Computed values

PtScO2 (space group R-3m); r2SCAN; cell volume V (hexagonal axes) 154.4 Å³; number of atoms in the cell 12; volume per atom 12.87 Å³
Mo$_{3}$NbSe$_{2}$Te$_{6}$ (space group Imm2, #44); rVV10; cell volume V (Z = 2) 615.5 Å³
Ca$_{2}$InMg$_{3}$ (space group R$\bar{3}$m, #166); r2SCAN; cell volume V (hexagonal axes, Z = 3) 489.6 Å³; volume per atom 27.20 Å³
Li$_{8}$Ni (space group I4/mmm, #139); PBEsol; cell volume V 299.2 Å³; number of formula units Z 2
Al$_{3}$P$_{2}$Sb (space group P3m1, #156); r2SCAN; cell volume V (6 atoms) 139.5 Å³
Nb$_{4}$Ta$_{2}$Ti$_{5}$ (space group C2/m, #12); r2SCAN; cell volume V (22 atoms) 390.3 Å³
LiO$_{4}$TlZn$_{3}$ (space group Cm, #8); MACE-MPA-0 (machine-learned potential); cell volume V (18 atoms) 237.0 Å³; volume per atom 13.16 Å³
Ni$_{4}$O$_{9}$Sb$_{2}$ (space group P2$_{1}$, #4); PBE+U; cell volume V (30 atoms) 402.6 Å³
SnPb2STe2 (space group C2/c); r2SCAN; cell volume V 750.5 Å³; number of formula units Z 4
Pd3In (space group Pm-3m); PET-OMat-S (machine-learned potential); cell volume V 65.78 Å³; number of atoms in the cell 4; volume per atom 16.45 Å³
C$_{4}$V$_{2}$WZr (space group C2/m, #12); r2SCAN; cell volume V 164.5 Å³; number of atoms in the cell 16; volume per atom 10.28 Å³
rhombohedral lanthanum orthochromite; PET-OMat-S (machine-learned potential) (remark: not the ground state); cell volume V (hexagonal axes, Z = 6) 366.7 Å³
Sc5Si3 (space group P63/mcm); HSE06; cell volume V 312.6 Å³; number of formula units Z 2
benitoite-type BaO$_{9}$Si$_{3}$Ti; vdW-DF3-opt2; cell volume V (28 atoms) 376.9 Å³
Pt$_{2}$RhZn (space group P4/mmm, #123); PBEsol; cell volume V 56.72 Å³; number of formula units Z 1
Ag$_{5}$La (space group P6/mmm, #191); optB88-vdW; cell volume V 129.9 Å³; number of formula units Z 1; volume per atom 21.65 Å³